cubic CrSbS (P213) by r²SCAN → mean on site force constant (Cr) 153 N/m, mean on site force constant (Sb) 142 N/m, mean on site force constant (S) 128 N/m
rhombohedral scandium chromium vanadium oxide (ScCr2VO6) (R3) by r2SCAN+U → mean on site force constant (Sc) 257 N/m, mean on site force constant (Cr) 342 N/m, mean on site force constant (V) 281 N/m, mean on site force constant (O) 220 N/m
monoclinic zinc manganese oxide (Zn2MnO3) (Cc) by r2SCAN+U → mean on site force constant (Zn) 171 N/m, mean on site force constant (Mn) 166 N/m, mean on site force constant (O) 192 N/m
trigonal MnTiTeO6 (P-31c) by r2SCAN+U → mean on site force constant (Mn) 92 N/m, mean on site force constant (Ti) 348 N/m, mean on site force constant (Te) 735 N/m, mean on site force constant (O) 230 N/m